Simulation summary

r²SCAN with HSE06 band edges run on La₃MgAlS₇ [P6₃], Mg vacancy (remark: further charges may be stable) finished: transition level ε(2+/0) measured from the VBM = 0.53 eV, transition level ε(2+/0) measured down from the CBM = 2.84 eV, transition level ε(0/2-) measured from the VBM = 0.66 eV, transition level ε(0/2-) measured down from the CBM = 2.71 eV
hybrid DFT (HSE06) run on YScO3 [Pnma], Y vacancy finished: transition level ε(+/-) measured from the VBM = 1.36 eV, transition level ε(+/-) measured down from the CBM = 4.97 eV, transition level ε(-/3-) measured from the VBM = 1.60 eV, transition level ε(-/3-) measured down from the CBM = 4.73 eV
DD-RSH-CAM run on zinc-blende ZnSe [F4̄3m], Zr incorporated on the Zn sublattice (remark: further charges may be stable) finished: transition level ε(2+/+) measured from the VBM = 1.68 eV, transition level ε(2+/+) measured down from the CBM = 1.38 eV, transition level ε(+/0) measured from the VBM = 2.61 eV, transition level ε(+/0) measured down from the CBM = 0.44 eV
hybrid DFT (HSE06) run on double perovskite Sr₂InTaO₆, Ni incorporated on the Ta sublattice finished: transition level ε(2+/-) measured from the VBM = 0.93 eV, transition level ε(2+/-) measured down from the CBM = 4.92 eV, transition level ε(-/2-) measured from the VBM = 2.18 eV, transition level ε(-/2-) measured down from the CBM = 3.67 eV, transition level ε(2-/3-) measured from the VBM = 2.48 eV, transition level ε(2-/3-) measured down from the CBM = 3.36 eV
r²SCAN+rVV10 with HSE06 band edges run on Cd₂ZnSe₃ [Imm2], N incorporated on the Se sublattice, 2b site (0, 0.5, 0.72) (remark: further charges may be stable) finished: transition level ε(0/-) measured from the VBM = 0.11 eV, transition level ε(0/-) measured down from the CBM = 1.59 eV
r²SCAN+rVV10 with HSE06 band edges run on MgCd₃Te₄ [I4̄2m], Te vacancy finished: transition level ε(2+/0) measured from the VBM = 0.91 eV, transition level ε(2+/0) measured down from the CBM = 1.10 eV
DFT (r2SCAN) run on alpha-quartz SiO₂, Al–C defect pair (Al_{Si}–C_{Si}) finished: transition level ε(+/0) measured from the VBM = 0.03 eV, transition level ε(0/-) measured from the VBM = 1.26 eV
r²SCAN+rVV10 with HSE06 band edges run on NiAs-type MgTe [P63/mmc], Li on Mg's site finished: transition level ε(0/-) measured from the VBM = 0.02 eV, transition level ε(0/-) measured down from the CBM = 1.49 eV
hybrid DFT (HSE06) run on beta-BaZrF₆, interstitial Zr finished: transition level ε(4+/3+) measured from the VBM = 5.05 eV, transition level ε(4+/3+) measured down from the CBM = 3.67 eV, transition level ε(+/0) measured from the VBM = 7.61 eV, transition level ε(+/0) measured down from the CBM = 1.11 eV
hybrid DFT (HSE06) run on Ba₂CaBi₂ [Cmc2₁], K incorporated on the Ba sublattice, Wyckoff position 4a (0, 0.04, 0) finished: transition level ε(0/-) measured from the VBM = 0.04 eV, transition level ε(0/-) measured down from the CBM = 1.32 eV
hybrid DFT (HSE06) run on TiSnO3 [P21/m], Sb on Sn's site (remark: further charges may be stable) finished: transition level ε(+/0) measured from the VBM = 2.17 eV, transition level ε(+/0) measured down from the CBM = 0.92 eV, transition level ε(0/3-) measured from the VBM = 2.84 eV, transition level ε(0/3-) measured down from the CBM = 0.25 eV
hybrid DFT (HSE06) run on baddeleyite-type HfO₂, Ti–N defect pair (Ti_{Hf}–Nᵢ) (remark: Ti_Hf–N_i can rearrange into a lower defect) finished: transition level ε(3+/2+) measured from the VBM = 1.50 eV, transition level ε(3+/2+) measured down from the CBM = 4.19 eV, transition level ε(2+/+) measured from the VBM = 1.89 eV, transition level ε(2+/+) measured down from the CBM = 3.79 eV, transition level ε(+/-) measured from the VBM = 2.66 eV, transition level ε(+/-) measured down from the CBM = 3.02 eV
DD-RSH-CAM run on MgGa₂SiN₄ [I4̄2m], N vacancy finished: transition level ε(0/-) measured from the VBM = 4.38 eV, transition level ε(0/-) measured down from the CBM = 0.45 eV
hybrid DFT (HSE06) run on Sr3As4 [Fdd2], Te on As's site, site 16b at 0.09 0.33 0.48 finished: transition level ε(+/0) measured from the VBM = 0.58 eV, transition level ε(+/0) measured down from the CBM = 0.56 eV, transition level ε(0/-) measured from the VBM = 0.81 eV, transition level ε(0/-) measured down from the CBM = 0.34 eV
r²SCAN with HSE06 band edges run on CaIn₂O₄ [Fd3̄m], N incorporated on the O sublattice finished: transition level ε(+/0) measured from the VBM = 1.02 eV, transition level ε(+/0) measured down from the CBM = 2.54 eV
r²SCAN with HSE06 band edges run on Al₅C₃N [P6₃mc], Al vacancy, Wyck. 2b, frac. coords. 1/3 2/3 0.89 (remark: further charges may be stable) finished: transition level ε(2-/3-) measured from the VBM = 1.29 eV, transition level ε(2-/3-) measured down from the CBM = 0.34 eV
hybrid DFT (HSE06) run on BaMo₃O₁₀ [P2₁/c], Mo vacancy finished: transition level ε(2-/3-) measured from the VBM = 3.63 eV, transition level ε(2-/3-) measured down from the CBM = 0.13 eV
DFT (r2SCAN) run on hexagonal La₂O₃, oxygen divacancy (V_{O}–V_{O}) finished: transition level ε(3+/2+) measured from the VBM = 2.94 eV, transition level ε(2+/+) measured from the VBM = 3.24 eV, transition level ε(+/0) measured from the VBM = 3.83 eV, transition level ε(0/-) measured from the VBM = 4.01 eV
r²SCAN with HSE06 band edges run on Li₃HoSb₂ [P3̄m1], interstitial Sb (remark: further charges may be stable; 4f levels left out) finished: transition level ε(0/-) measured from the VBM = 0.01 eV, transition level ε(0/-) measured down from the CBM = 0.13 eV
r²SCAN+rVV10 with HSE06 band edges run on Sr₅SeS₄ [C2/m], Cl incorporated on the S sublattice, Wyckoff site 4i, x = 0.4, y = 0, z = 0.1 (remark: further charges may be stable) finished: transition level ε(+/0) measured from the VBM = 3.24 eV, transition level ε(+/0) measured down from the CBM = 0.05 eV
r²SCAN with HSE06 band edges run on CoAsS [Pmn2₁], Co vacancy (remark: further charges may be stable) finished: transition level ε(-/2-) measured from the VBM = 0.41 eV, transition level ε(-/2-) measured down from the CBM = 0.41 eV
hybrid DFT (HSE06) run on perovskite CaZrS₃, La incorporated on the Ca sublattice finished: transition level ε(+/0) measured from the VBM = 2.03 eV, transition level ε(+/0) measured down from the CBM = 0.00 eV
hybrid DFT (HSE06) run on KTP-type RbTiO(PO₄), interstitial Rb (remark: further charges may be stable) finished: transition level ε(+/0) measured from the VBM = 3.90 eV, transition level ε(+/0) measured down from the CBM = 0.89 eV
DD-RSH-CAM run on BaY₂O₄ [Pnma], interstitial Y (remark: further charges may be stable) finished: transition level ε(3+/2+) measured from the VBM = 5.33 eV, transition level ε(3+/2+) measured down from the CBM = 0.83 eV, transition level ε(2+/+) measured from the VBM = 5.47 eV, transition level ε(2+/+) measured down from the CBM = 0.69 eV